First-principles data

Sn₄Si₂Ge₅N (space group P1), middle pair
functional: HSE06
remark: doubtful: it includes the strain energy of another functional's geometry
pair binding energy (negative = bound): -1.809 eV

silver aluminium diselenide (space group P-4m2)
functional: MS2
calculated minimum direct energy gap: 1.205 eV
experimental value: AgAlSe2 (chalcopyrite, I-42d): band gap 2.55 eV

C₁₂H₃₆Br₂P₄Tc (space group I-42m)
functional: HSE06
max abs(m) in Tc atomic spheres: 0.67 μB

Mn2GeO4 (space group Pbam)
functional: r2SCAN+U and HSE06
high-frequency dielectric constant: 4.16
ionic contribution to the dielectric constant: 10.7
n: 2.04
refractive index anisotropy (Δn): 0.032
sub-gap reflectivity R: 0.117
clamped-ion polarisability: 8.85 Å³ per formula unit
experimental value: refractive index 2.04 (high-pressure form, orthorhombic, mean index)

MoTi₂Sr₃O₉ (space group C2/m)
functional: r2SCAN+U
effective mass of holes at an angle of 3° to [10−1]: 1.0 m_e
effective mass of holes at an angle of 17° to [101]: 6.6 m_e
m_h* (∥ b): 6.8 m_e

Pd₅YCaAs₂ (space group P4/mmm)
functional: r²SCAN
electric field gradient (EFG) V_zz at arsenic nuclei: 14.9 ×10²¹ V/m²
EFG asymmetry parameter η at the As site: 0.00
absolute value of eQV_zz/h at the arsenic nucleus: 112 MHz
highest zero-field quadrupole resonance frequency of the As nuclei: 55.9 MHz

ZrAlScSe₅ (space group C2/m)
functional: r2SCAN+rVV10
formation energy per atom: -1.48 eV/atom

NiMnSeS (space group Pmm2), +2% strain along [010], no Poisson relaxation
functional: r2SCAN+rVV10
N(E) within ~0.2 eV of E_F: 0.513 states/eV per atom
average band velocity magnitude at E_F: 3.241 10⁵ m/s
E(ε) − E(0): 3.322 meV/atom
uniaxial tensile stress (negative in compression): 3.183 GPa

AlZr₃Mg (space group Cmcm)
functional: r²SCAN
L* value: 80
a* value: -1
color parameter b*: 4
CIELAB chroma C*: 4

NbFeSb (space group F-43m), temperature: 300, bands: hse06, carriers: electrons, doping: 19
functional: r2SCAN's bands fitted to HSE06's (with spin-orbit coupling)
band gap used in the calculation (HSE06 with spin-orbit coupling): 1.25 eV

SnZnPd₆Ba₂ (space group C2/m)
functional: r²SCAN
L* value: 78
a* value: -2
color parameter b*: -1
CIELAB chroma C*: 2

IrY₃O₆ (space group R-3), Ir antisite on the Y site (Ir_Y)
functional: r2SCAN with HSE06 band edges
transition level ε(2-/4-) measured from the VBM: 2.63 eV
transition level ε(2-/4-) measured down from the CBM: 1.22 eV

YPt₂ (111) [Fd-3m] contact on Si₂N₂O (110) [Cmc2₁]
functional: r2SCAN+rVV10 with HSE06 band edges
remark: this method failed a lab check: a barrier's change between two metals on one substrate
Schottky barrier to the conduction band: 3.54 eV
Schottky barrier to the valence band: 3.11 eV

PtPdNiCo (space group I-4m2)
functional: r²SCAN
bulk modulus B_0: 206 GPa

C₈H₃₂B₆CrO₂ (space group P2₁/c), under 4.5 GPa
functional: r2SCAN+rVV10
remark: not the ground state; doubtful: the run may have ended in a false, metastable or unconverged electronic or spin state
ρ_calc: 1.423 g/cm3
minimum first-shell distance around Cr: 1.725 Å

HfMgLi₂S₄ (space group C2/m)
functional: r2SCAN+rVV10
formation energy per atom: -1.73 eV/atom